Computed values

tetragonal AgZn2BO4 (No. 121) by DFT-r2SCAN → electron density of states mass 0.31 m_e, effective density of conduction states at 300 K 4.3e+18 per cm³, distance to the next conduction band 4.78 eV, hole mass 1.6 m_e, hole density of states mass 5.1 m_e, effective density of valence states at 300 K 2.9e+20 per cm³
triclinic C16H14N2O3S2 (No. 2) by r²SCAN+rVV10 → electron density of states mass 9.7 m_e, effective density of conduction states at 300 K 7.6e+20 per cm³, distance to the next conduction band 0.01 eV, hole mass 8.6 m_e, hole density of states mass 8.9 m_e, effective density of valence states at 300 K 6.6e+20 per cm³
orthorhombic Fr2AmO3 (No. 36) by DFT-r2SCAN → electron density of states mass 7.2 m_e, effective density of conduction states at 300 K 4.9e+20 per cm³, distance to the next conduction band of its spin 0.39 eV, distance to the conduction bottom of the other spin 1.61 eV, hole mass 4.7 m_e, hole density of states mass 6.9 m_e
triclinic SrIn2CrBr6 (No. 2) by r²SCAN+U+rVV10 → electron density of states mass 3.7 m_e, effective density of conduction states at 300 K 1.8e+20 per cm³, distance to the next conduction band of its spin 1.05 eV, distance to the conduction bottom of the other spin 1.02 eV, hole mass 2.2 m_e, hole density of states mass 2.8 m_e
trigonal Ba3Lu2WO9 (No. 164) by DFT-r2SCAN → electron density of states mass 2.0 m_e, effective density of conduction states at 300 K 7.1e+19 per cm³, distance to the next conduction band 0.09 eV, hole mass 1.6 m_e, hole density of states mass 2.6 m_e, effective density of valence states at 300 K 1.1e+20 per cm³
orthorhombic LiLa4CuO8 (No. 65) by DFT-r2SCAN → electron density of states mass 5.5 m_e, effective density of conduction states at 300 K 3.2e+20 per cm³, distance to the next conduction band 2.98 eV, hole mass 2.2 m_e, hole density of states mass 4.8 m_e, effective density of valence states at 300 K 2.6e+20 per cm³
monoclinic MnGa2MoO6 (No. 15) by r²SCAN+U → electron density of states mass 11 m_e, effective density of conduction states at 300 K 9.5e+20 per cm³, distance to the next conduction band of its spin 0.91 eV, hole mass 6.8 m_e, hole density of states mass 9.4 m_e, effective density of valence states at 300 K 7.2e+20 per cm³
K3AuH2 (P21/m) by r²SCAN+rVV10 → electron density of states mass 1.0 m_e, effective density of conduction states at 300 K 2.6e+19 per cm³, distance to the next conduction band 0.00 eV, hole mass 1.4 m_e, hole density of states mass 5.9 m_e, effective density of valence states at 300 K 3.6e+20 per cm³
low-temperature orthorhombic La2CuO4 by DFT-r2SCAN → electron density of states mass 3.8 m_e, effective density of conduction states at 300 K 1.9e+20 per cm³, distance to the next conduction band of its spin 2.55 eV, hole mass 1.0 m_e, hole density of states mass 3.1 m_e, effective density of valence states at 300 K 1.4e+20 per cm³
rhombohedral LiCeTeSe (No. 160) by r²SCAN+rVV10 → electron density of states mass 3.6 m_e, effective density of conduction states at 300 K 1.7e+20 per cm³, distance to the next conduction band of its spin 0.02 eV, hole density of states mass 29 m_e, effective density of valence states at 300 K 3.9e+21 per cm³, distance to the next valence band of its spin 0.97 eV
K6CoS4 (P63mc) by r²SCAN+rVV10 → electron density of states mass 1.5 m_e, effective density of conduction states at 300 K 4.7e+19 per cm³, distance to the next conduction band of its spin 0.26 eV, hole mass 22 m_e, hole density of states mass 16 m_e, effective density of valence states at 300 K 1.5e+21 per cm³
CuAsTeSe (R3m) by r²SCAN+rVV10 → electron density of states mass 1.8 m_e, effective density of conduction states at 300 K 6.3e+19 per cm³, distance to the next conduction band 0.97 eV, hole mass 0.40 m_e, hole density of states mass 1.5 m_e, effective density of valence states at 300 K 4.5e+19 per cm³
monoclinic Ba2CuF6 (No. 12) by DFT-r2SCAN → electron density of states mass 17 m_e, effective density of conduction states at 300 K 1.8e+21 per cm³, distance to the next conduction band of its spin 4.15 eV, hole mass 12 m_e, hole density of states mass 15 m_e, effective density of valence states at 300 K 1.4e+21 per cm³
CsBiMnSe3 (Cmcm) by r²SCAN+rVV10 → electron density of states mass 2.5 m_e, effective density of conduction states at 300 K 9.8e+19 per cm³, distance to the next conduction band of its spin 0.00 eV, hole mass 0.77 m_e, hole density of states mass 1.1 m_e, effective density of valence states at 300 K 3e+19 per cm³
tetragonal MgCuP (No. 129) by DFT-r2SCAN → electron density of states mass 1.3 m_e, effective density of conduction states at 300 K 3.8e+19 per cm³, distance to the next conduction band 0.00 eV, hole mass 0.28 m_e, hole density of states mass 1.0 m_e, effective density of valence states at 300 K 2.5e+19 per cm³
Li6CuB4O10 (P-1) by DFT-r2SCAN → electron density of states mass 14 m_e, effective density of conduction states at 300 K 1.3e+21 per cm³, distance to the next conduction band of its spin 0.30 eV, distance to the conduction bottom of the other spin 2.80 eV, hole density of states mass 10 m_e, effective density of valence states at 300 K 8.2e+20 per cm³
trigonal SrPuRuO6 (No. 163) by DFT-r2SCAN → electron density of states mass 12 m_e, effective density of conduction states at 300 K 1.1e+21 per cm³, distance to the next conduction band of its spin 0.01 eV, hole mass 27 m_e, hole density of states mass 16 m_e, effective density of valence states at 300 K 1.7e+21 per cm³
monoclinic Tl3Mn2PaSe6 (No. 12) by r²SCAN+rVV10 → electron density of states mass 6.3 m_e, effective density of conduction states at 300 K 4e+20 per cm³, distance to the next conduction band of its spin 0.00 eV, hole mass 1.5 m_e, hole density of states mass 3.3 m_e, effective density of valence states at 300 K 1.5e+20 per cm³
TmVO3 (Pnma) by r²SCAN+U → electron density of states mass 12 m_e, effective density of conduction states at 300 K 1.1e+21 per cm³, distance to the next conduction band of its spin 0.00 eV, hole mass 5.9 m_e, hole density of states mass 13 m_e, effective density of valence states at 300 K 1.2e+21 per cm³
K2Hf2S5 (C2/c) by r²SCAN+rVV10 → electron density of states mass 1.4 m_e, effective density of conduction states at 300 K 4.1e+19 per cm³, distance to the next conduction band 0.08 eV, hole mass 2.6 m_e, hole density of states mass 3.7 m_e, effective density of valence states at 300 K 1.8e+20 per cm³
orthorhombic KY(SeO3)2 (No. 62) by DFT-r2SCAN → electron density of states mass 10 m_e, effective density of conduction states at 300 K 8.3e+20 per cm³, distance to the next conduction band 0.00 eV, hole mass 2.6 m_e, hole density of states mass 3.3 m_e, effective density of valence states at 300 K 1.5e+20 per cm³
monoclinic Cs2Pt(SeO3)2 (No. 12) by DFT-r2SCAN → electron density of states mass 2.5 m_e, effective density of conduction states at 300 K 1e+20 per cm³, distance to the next conduction band 0.91 eV, hole mass 9.3 m_e, hole density of states mass 14 m_e, effective density of valence states at 300 K 1.4e+21 per cm³
SrTe3S6 (Cmc21) by r²SCAN+rVV10 → electron density of states mass 1.0 m_e, effective density of conduction states at 300 K 2.6e+19 per cm³, distance to the next conduction band 0.15 eV, hole mass 0.72 m_e, hole density of states mass 1.2 m_e, effective density of valence states at 300 K 3.3e+19 per cm³
triclinic TlAlSn2F8 (No. 2) by DFT-r2SCAN → electron density of states mass 2.0 m_e, effective density of conduction states at 300 K 7.2e+19 per cm³, distance to the next conduction band 0.70 eV, hole mass 1.8 m_e, hole density of states mass 5.2 m_e, effective density of valence states at 300 K 3e+20 per cm³